Calculated properties

We ran DFT-r2SCAN on FePt2Ta (P4/mmm) and found that its magnetic moment is 0.00 μB/formula unit.
When CoFe2Pd3 (P2/m) is calculated with DFT-PBEsol (remark: another spin order may be lower), the magnetic moment is 8.80 μB/formula unit.
We ran HSE06+D3 on MgSnAsP (I212121) and found that its magnetic moment is 0.00 μB/formula unit.
When HfGa (Fm-3m) is calculated with DFT-r2SCAN, the magnetic moment is 0.00 μB/formula unit.
We ran DFT-r2SCAN on NiPdRh (I4mm) and found that its magnetic moment is 2.30 μB/formula unit.
When Co5FeZn2 (I4/mmm) is calculated with DFT (LDA) (remark: another spin order may be lower), the magnetic moment is 9.61 μB/formula unit.
We ran r2SCAN+rVV10 on Cs2PdSe2 (Cmc2_1) and found that its magnetic moment is 0.00 μB/formula unit.
We ran DFT-HSE06 on PbTi2O6 (P-31m) and found that its magnetic moment is 0.00 μB/formula unit.
When Sr3NiScO6 (R-3c) is calculated with DFT-r2SCAN (remark: the magnetic order is undecided), the magnetic moment is 1.00 μB/formula unit.
We ran DFT-r2SCAN on Sc2GaTe (Cmcm) and found that its magnetic moment is 0.00 μB/formula unit.
We ran DFT (LDA) on BaO11V6 (P6_3/mmc) and found that its magnetic moment is 5.2 μB/formula unit.
When AgBa2FeO4 (P4/mmm) is calculated with DFT-r2SCAN, the magnetic moment is 0.00 μB/formula unit.